Sn3SeS2 (P-3m1), holes by r2SCAN + spin-orbit coupling (remark: The undoped crystal's own electrons and holes change the coefficient by 10 μV/K or more up to 10¹⁹ per cm³ at 300 K, up to 10²⁰ at 600 K and up to 10²⁰ at 900 K, and the second set's often at heavier doping and lower temperature too. Those values, of which some even have their sign reversed, hang on the gap, and on giving electrons and holes the same relaxation time. r2SCAN usually makes a gap too narrow. HSE06 gives these bands a gap of 0.16 eV) -> peak τ-scaled power factor σS²/τ at 600 K 66 ×10¹⁰ W/(m K² s), peak τ-scaled power factor σS²/τ at 900 K 120 ×10¹⁰ W/(m K² s)
beryllium arsenide (BeAs2) (P21/c), holes by HSE06 + spin-orbit coupling -> peak τ-scaled power factor σS²/τ at room temperature 10 ×10¹⁰ W/(m K² s), peak τ-scaled power factor σS²/τ at 600 K 22 ×10¹⁰ W/(m K² s), peak τ-scaled power factor σS²/τ at 900 K 35 ×10¹⁰ W/(m K² s)
Zn2VN3 (Cmc21), electrons by r2SCAN + spin-orbit coupling -> peak τ-scaled power factor σS²/τ at room temperature 3.7 ×10¹⁰ W/(m K² s), peak τ-scaled power factor σS²/τ at 600 K 9.5 ×10¹⁰ W/(m K² s), peak τ-scaled power factor σS²/τ at 900 K 16 ×10¹⁰ W/(m K² s)
SnP2Se3S3 (R3), electrons by r2SCAN + spin-orbit coupling (remark: The undoped crystal's own electrons and holes change the coefficient by 10 μV/K or more up to 10¹⁸ per cm³ at 900 K, and the second set's often at heavier doping and lower temperature too. Those values hang on the gap, and on giving electrons and holes the same relaxation time. r2SCAN usually makes a gap too narrow. HSE06 gives these bands a gap of 1.51 eV) -> (S²σ/τ)_max at room temperature subject to abs(S) ≥ 100 μV/K 12 ×10¹⁰ W/(m K² s)
praseodymium pentaphosphide (P21/m), mobile electrons by r2SCAN + spin-orbit coupling (remark: The undoped crystal's own electrons and holes change the coefficient by 10 μV/K or more up to 10¹⁸ per cm³ at 300 K, up to 10¹⁹ at 600 K and up to 10²⁰ at 900 K, and the second set's often at heavier doping and lower temperature too. Those values hang on the gap, and on giving electrons and holes the same relaxation time. r2SCAN usually makes a gap too narrow. In the DFT code and without spin-orbit coupling, HSE06 gives these bands a gap of 0.53 eV) -> (S²σ/τ)_max at T = 600 K subject to abs(S) ≥ 100 μV/K 9.7 ×10¹⁰ W/(m K² s)
La2Te4O11 (C2/c), holes by r2SCAN + spin-orbit coupling -> peak τ-scaled power factor σS²/τ at 900 K 9.2 ×10¹⁰ W/(m K² s)
Ga7AlP8 (F-43m), holes by HSE06 + spin-orbit coupling -> peak τ-scaled power factor σS²/τ at room temperature 15 ×10¹⁰ W/(m K² s), peak τ-scaled power factor σS²/τ at 600 K 44 ×10¹⁰ W/(m K² s), peak τ-scaled power factor σS²/τ at 900 K 77 ×10¹⁰ W/(m K² s)
C4H6ClLiO6 (P-1), holes by r2SCAN + spin-orbit coupling (remark: The holes are so heavy that they may hop rather than move in bands, which the calculation assumes) -> peak τ-scaled power factor σS²/τ at room temperature 3.8 ×10¹⁰ W/(m K² s), peak τ-scaled power factor σS²/τ at 600 K 3.1 ×10¹⁰ W/(m K² s), peak τ-scaled power factor σS²/τ at 900 K 2.5 ×10¹⁰ W/(m K² s)
copper tantalum oxide (CuTaO3) (Pnma), holes by HSE06 + spin-orbit coupling (remark: The holes are so heavy that they may hop rather than move in bands, which the calculation assumes) -> peak τ-scaled power factor σS²/τ at room temperature 13 ×10¹⁰ W/(m K² s), peak τ-scaled power factor σS²/τ at 600 K 16 ×10¹⁰ W/(m K² s), peak τ-scaled power factor σS²/τ at 900 K 15 ×10¹⁰ W/(m K² s)
Sn3GeO5 (P21), holes by r2SCAN + spin-orbit coupling -> (S²σ/τ)_max at room temperature subject to abs(S) ≥ 100 μV/K 3.9 ×10¹⁰ W/(m K² s)
thallium praseodymium telluride (TlPrTe2) (R-3m), holes by r2SCAN + spin-orbit coupling (remark: The undoped crystal's own electrons and holes change the coefficient by 10 μV/K or more up to 10¹⁸ per cm³ at 900 K, and the second set's often at heavier doping and lower temperature too. Those values hang on the gap, and on giving electrons and holes the same relaxation time. r2SCAN usually makes a gap too narrow. In the DFT code and without spin-orbit coupling, HSE06 gives these bands a gap of 0.95 eV) -> (S²σ/τ)_max at T = 900 K subject to abs(S) ≥ 100 μV/K 9.7 ×10¹⁰ W/(m K² s)
Sr2CaPN (P4/mmm), holes by r2SCAN + spin-orbit coupling (remark: The undoped crystal's own electrons and holes change the coefficient by 10 μV/K or more up to 10¹⁹ per cm³ at 900 K, and the second set's often at heavier doping and lower temperature too. Those values hang on the gap, and on giving electrons and holes the same relaxation time. r2SCAN usually makes a gap too narrow. HSE06 gives these bands a gap of 1.06 eV) -> peak τ-scaled power factor σS²/τ at room temperature 5.3 ×10¹⁰ W/(m K² s), peak τ-scaled power factor σS²/τ at 600 K 19 ×10¹⁰ W/(m K² s), peak τ-scaled power factor σS²/τ at 900 K 41 ×10¹⁰ W/(m K² s)
zircon-type calcium chromate(VI), holes by r2SCAN + spin-orbit coupling -> peak τ-scaled power factor σS²/τ at room temperature 14 ×10¹⁰ W/(m K² s), peak τ-scaled power factor σS²/τ at 600 K 33 ×10¹⁰ W/(m K² s), peak τ-scaled power factor σS²/τ at 900 K 40 ×10¹⁰ W/(m K² s)
NaGaGe2O6 pyroxene, mobile electrons by r2SCAN + spin-orbit coupling -> peak τ-scaled power factor σS²/τ at room temperature 2.4 ×10¹⁰ W/(m K² s), peak τ-scaled power factor σS²/τ at 600 K 6.7 ×10¹⁰ W/(m K² s), peak τ-scaled power factor σS²/τ at 900 K 12 ×10¹⁰ W/(m K² s)
barium cadmium tantalate (P-3m1), mobile electrons by r2SCAN + spin-orbit coupling -> peak τ-scaled power factor σS²/τ at room temperature 8.9 ×10¹⁰ W/(m K² s), peak τ-scaled power factor σS²/τ at 600 K 28 ×10¹⁰ W/(m K² s), peak τ-scaled power factor σS²/τ at 900 K 43 ×10¹⁰ W/(m K² s)
cadmium zinc selenide (CdZn2Se3) (Cc), mobile electrons by r2SCAN + spin-orbit coupling -> peak τ-scaled power factor σS²/τ at room temperature 1.4 ×10¹⁰ W/(m K² s), peak τ-scaled power factor σS²/τ at 600 K 3.7 ×10¹⁰ W/(m K² s), peak τ-scaled power factor σS²/τ at 900 K 6.6 ×10¹⁰ W/(m K² s)
LuAl3C3 (P63/mmc), electrons by r2SCAN + spin-orbit coupling (remark: The undoped crystal's own electrons and holes change the coefficient by 10 μV/K or more up to 10¹⁹ per cm³ at 600 K and up to 10¹⁹ at 900 K, and the second set's often at heavier doping and lower temperature too. Those values hang on the gap, and on giving electrons and holes the same relaxation time. r2SCAN usually makes a gap too narrow. HSE06 gives these bands a gap of 0.70 eV) -> peak τ-scaled power factor σS²/τ at room temperature 11 ×10¹⁰ W/(m K² s), peak τ-scaled power factor σS²/τ at 600 K 30 ×10¹⁰ W/(m K² s), peak τ-scaled power factor σS²/τ at 900 K 56 ×10¹⁰ W/(m K² s)
tin(IV) oxide (Pbcn), holes by r2SCAN + spin-orbit coupling -> peak τ-scaled power factor σS²/τ at room temperature 9.3 ×10¹⁰ W/(m K² s), peak τ-scaled power factor σS²/τ at 600 K 16 ×10¹⁰ W/(m K² s), peak τ-scaled power factor σS²/τ at 900 K 18 ×10¹⁰ W/(m K² s)
Ba2SrB2S6 (C2/m), holes by HSE06 + spin-orbit coupling -> peak τ-scaled power factor σS²/τ at room temperature 9.7 ×10¹⁰ W/(m K² s), peak τ-scaled power factor σS²/τ at 600 K 25 ×10¹⁰ W/(m K² s), peak τ-scaled power factor σS²/τ at 900 K 36 ×10¹⁰ W/(m K² s)
holmium oxysulfide (P-3m1), mobile electrons by HSE06 -> peak τ-scaled power factor σS²/τ at room temperature 7.2 ×10¹⁰ W/(m K² s), peak τ-scaled power factor σS²/τ at 600 K 23 ×10¹⁰ W/(m K² s), peak τ-scaled power factor σS²/τ at 900 K 44 ×10¹⁰ W/(m K² s)
InTiSbO6 (P-31c), electrons by r2SCAN + spin-orbit coupling -> peak τ-scaled power factor σS²/τ at room temperature 25 ×10¹⁰ W/(m K² s), peak τ-scaled power factor σS²/τ at 600 K 44 ×10¹⁰ W/(m K² s), peak τ-scaled power factor σS²/τ at 900 K 46 ×10¹⁰ W/(m K² s)
NaLi2AsO4 (Pmn21), holes by HSE06 + spin-orbit coupling (remark: The holes are so heavy that they may hop rather than move in bands, which the calculation assumes) -> peak τ-scaled power factor σS²/τ at room temperature 11 ×10¹⁰ W/(m K² s), peak τ-scaled power factor σS²/τ at 600 K 16 ×10¹⁰ W/(m K² s), peak τ-scaled power factor σS²/τ at 900 K 16 ×10¹⁰ W/(m K² s)
silver(I) selenite (P21/c), mobile electrons by HSE06 + spin-orbit coupling -> peak τ-scaled power factor σS²/τ at room temperature 4.0 ×10¹⁰ W/(m K² s), peak τ-scaled power factor σS²/τ at 600 K 11 ×10¹⁰ W/(m K² s), peak τ-scaled power factor σS²/τ at 900 K 19 ×10¹⁰ W/(m K² s)
Sn4GeSe5 (I4), mobile electrons by r2SCAN + spin-orbit coupling (remark: The undoped crystal's own electrons and holes change the coefficient by 10 μV/K or more up to 10¹⁹ per cm³ at 600 K and up to 10²⁰ at 900 K, and the second set's often at heavier doping and lower temperature too. Those values hang on the gap, and on giving electrons and holes the same relaxation time. r2SCAN usually makes a gap too narrow. HSE06 gives these bands a gap of 0.34 eV) -> peak τ-scaled power factor σS²/τ at room temperature 14 ×10¹⁰ W/(m K² s), peak τ-scaled power factor σS²/τ at 600 K 36 ×10¹⁰ W/(m K² s), peak τ-scaled power factor σS²/τ at 900 K 67 ×10¹⁰ W/(m K² s)
NaIn (Fd-3m), electrons by r2SCAN + spin-orbit coupling (remark: The undoped crystal's own electrons and holes change the coefficient by 10 μV/K or more up to 10²¹ per cm³ at 300 K, up to 10²¹ at 600 K and up to 10²¹ at 900 K, and the second set's often at heavier doping and lower temperature too. Those values hang on the overlap, and on giving electrons and holes the same relaxation time. r2SCAN can close a real gap. HSE06 gives these bands no gap) -> peak τ-scaled power factor σS²/τ at room temperature 8.5 ×10¹⁰ W/(m K² s), peak τ-scaled power factor σS²/τ at 600 K 31 ×10¹⁰ W/(m K² s), peak τ-scaled power factor σS²/τ at 900 K 62 ×10¹⁰ W/(m K² s)
high-temperature hexagonal barium aluminum oxide, mobile electrons by r2SCAN + spin-orbit coupling -> peak τ-scaled power factor σS²/τ at room temperature 2.8 ×10¹⁰ W/(m K² s), peak τ-scaled power factor σS²/τ at 600 K 8.1 ×10¹⁰ W/(m K² s), peak τ-scaled power factor σS²/τ at 900 K 14 ×10¹⁰ W/(m K² s)
lithium calcium antimonide (LiCaSb) (Pnma), holes by r2SCAN + spin-orbit coupling (remark: The undoped crystal's own electrons and holes change the coefficient by 10 μV/K or more up to 10¹⁸ per cm³ at 900 K, and the second set's often at heavier doping and lower temperature too. Those values hang on the gap, and on giving electrons and holes the same relaxation time. r2SCAN usually makes a gap too narrow. HSE06 gives these bands a gap of 1.06 eV) -> peak τ-scaled power factor σS²/τ at room temperature 2.9 ×10¹⁰ W/(m K² s), peak τ-scaled power factor σS²/τ at 600 K 9.8 ×10¹⁰ W/(m K² s), peak τ-scaled power factor σS²/τ at 900 K 18 ×10¹⁰ W/(m K² s)
barium calcium antimonide (BaCa2Sb2) (P-3m1), holes by HSE06 + spin-orbit coupling -> (S²σ/τ)_max at room temperature subject to abs(S) ≥ 100 μV/K 4.5 ×10¹⁰ W/(m K² s)
Al4SiO8 (C2/m), mobile electrons by HSE06 + spin-orbit coupling -> peak τ-scaled power factor σS²/τ at room temperature 2.7 ×10¹⁰ W/(m K² s), peak τ-scaled power factor σS²/τ at 600 K 7.4 ×10¹⁰ W/(m K² s), peak τ-scaled power factor σS²/τ at 900 K 13 ×10¹⁰ W/(m K² s)
yttrium copper hafnium sulfide (YCuHfS4) (Imma), holes by r2SCAN + spin-orbit coupling (remark: The undoped crystal's own electrons and holes change the coefficient by 10 μV/K or more up to 10¹⁹ per cm³ at 600 K and up to 10²⁰ at 900 K, and the second set's often at heavier doping and lower temperature too. Those values, of which some even have their sign reversed, hang on the gap, and on giving electrons and holes the same relaxation time. r2SCAN usually makes a gap too narrow. HSE06 gives these bands a gap of 0.99 eV) -> (S²σ/τ)_max at room temperature subject to abs(S) ≥ 100 μV/K 4.8 ×10¹⁰ W/(m K² s)
Ge3SeS2 (P21/m), holes by r2SCAN + spin-orbit coupling (remark: The undoped crystal's own electrons and holes change the coefficient by 10 μV/K or more up to 10¹⁸ per cm³ at 600 K and up to 10¹⁹ at 900 K, and the second set's often at heavier doping and lower temperature too. Those values, of which some even have their sign reversed, hang on the gap, and on giving electrons and holes the same relaxation time. r2SCAN usually makes a gap too narrow. HSE06 gives these bands a gap of 0.88 eV) -> (S²σ/τ)_max at T = 600 K subject to abs(S) ≥ 100 μV/K 13 ×10¹⁰ W/(m K² s)
thallium bismuth ditelluride (R-3m), holes by HSE06 + spin-orbit coupling -> (S²σ/τ)_max at room temperature subject to abs(S) ≥ 100 μV/K 8.0 ×10¹⁰ W/(m K² s), (S²σ/τ)_max at T = 600 K subject to abs(S) ≥ 100 μV/K 34 ×10¹⁰ W/(m K² s)